r2SCAN+rVV10 shifted to the HSE06 gap run on Cu₃CdCl₈ (C2/m) finished: calculated absorption threshold measured from the band-gap energy = 0.30 eV, direct absorption onset at α = 10 μm⁻¹ = 3.02 eV, linear absorption coefficient (direct transitions, 589 nm) = 0.00 per μm, ideal solar conversion efficiency of a 0.5 micron thick PV cell without phonon-assisted absorption = 9.3 %
r2SCAN shifted to the HSE06 gap run on LiGd₂RuO₆ (P2₁/c) finished: calculated absorption threshold measured from the band-gap energy = 0.14 eV, direct absorption onset at α = 10 μm⁻¹ = 3.11 eV, linear absorption coefficient (direct transitions, 589 nm) = 0.00 per μm, ideal solar conversion efficiency of a 0.5 micron thick PV cell without phonon-assisted absorption = 8.2 %
r2SCAN+rVV10 shifted to the HSE06 gap run on MgCdSe₂ (Pc) finished: calculated absorption threshold measured from the band-gap energy = 0.07 eV, direct absorption onset at α = 10 μm⁻¹ = 3.47 eV, linear absorption coefficient (direct transitions, 589 nm) = 0.00 per μm, ideal solar conversion efficiency of a 0.5 micron thick PV cell without phonon-assisted absorption = 16.1 %
r2SCAN+rVV10 shifted to the HSE06 gap run on Tl₂Np₂HfS₆ (C2/m) finished: calculated absorption threshold measured from the band-gap energy = 0.11 eV, direct absorption onset at α = 10 μm⁻¹ = 2.05 eV